First-principles data

body-centered cubic Li by r2SCAN meta-GGA => bulk modulus 13 GPa; vs experiment: bulk modulus = 12 GPa (bcc)
PtSnTe4 (P2/m, #10) by PET-OMAD-S (machine-learned potential) => bulk modulus 58 GPa
Sn2Pt7YP2 (I4/mmm, #139) by r2SCAN meta-GGA => bulk modulus 147 GPa
FeCu7Sr16O28 (P1, #1) by r2SCAN+U => bulk modulus 105 GPa
Ca2Mo3O8 (P63mc) by r2SCAN+U => bulk modulus 122 GPa
C5H4N2O5Pb (P21/c, #14) by r2SCAN+rVV10 => bulk modulus 41 GPa
Ca3MnN3 (Cmcm) by r2SCAN meta-GGA => bulk modulus 95 GPa
InAgSeS (P3m1, #156), superlattice with a 3 + 3 repeat by DFT (PBEsol) => bulk modulus 78 GPa
RhZrSc2 (P4/mmm, #123) by r2SCAN meta-GGA => bulk modulus 96 GPa
IrLaBa2O6 (P42/m, #84) by r2SCAN meta-GGA => bulk modulus 132 GPa
V6Ti7N13 (R-3, #148) by r2SCAN meta-GGA => bulk modulus 277 GPa
Te7O6F30 (P-1) by r2SCAN+rVV10 => bulk modulus 19 GPa
Nb3Ta8 (C2/m, #12) by r2SCAN meta-GGA => bulk modulus 195 GPa
Co2La2SiC (Immm, #71) by r2SCAN meta-GGA => bulk modulus 99 GPa
C8H14O4 (P1, #1) by r2SCAN+rVV10 => bulk modulus 15 GPa
Al8Zn (I4/mmm, #139) by r2SCAN meta-GGA => bulk modulus 93 GPa
Mn2Ca3O7 (Cmc21, #36) by r2SCAN+U => bulk modulus 165 GPa
Al16Pd9Sr2 (Immm, #71) by r2SCAN meta-GGA => bulk modulus 110 GPa
Ni2MgSi2 (I4/mmm, #139) by DFT (PBEsol) => bulk modulus 131 GPa
Sn3In3Ni4Sb2 (R3m, #160) by MACE-MPA-0 (machine-learned potential) => bulk modulus 73 GPa
TaRb2SBr5 (I4mm, #107) by r2SCAN+rVV10 => bulk modulus 18 GPa
Ru3Mo3Ni2 (P4mm) by r2SCAN meta-GGA => bulk modulus 269 GPa
CoRh2Ta (Ama2, #40) by r2SCAN meta-GGA => bulk modulus 279 GPa
AgK5O2Te (P4/mmm, #123) by DFT (PBEsol) => bulk modulus 24 GPa
β-AgI by HSE06+D3 => bulk modulus 33 GPa; vs experiment: bulk modulus = 24 GPa (β)
Nb5FeO14 (P-1, #2) by r2SCAN meta-GGA => bulk modulus 151 GPa
AgInTe2 (P-4m2) by DFT (PBEsol) => bulk modulus 45 GPa; vs experiment: AgInTe2 (chalcopyrite, I-42d): bulk modulus = 29.6 GPa
C26H24Cd2N6O14 (P-1) by r2SCAN+rVV10 => bulk modulus 12 GPa
Cu4Rh2Ca (I4/mmm, #139) by r2SCAN meta-GGA => bulk modulus 139 GPa
shcherbinaite (V2O5) by r2SCAN+D4 => bulk modulus 74 GPa; vs experiment: bulk modulus = 50 GPa
HgZn2CdTe4 (I-4, #82) by Stillinger-Weber (force field) => bulk modulus 48 GPa
Pd2MgBa (R-3m, #166) by r2SCAN meta-GGA => bulk modulus 43 GPa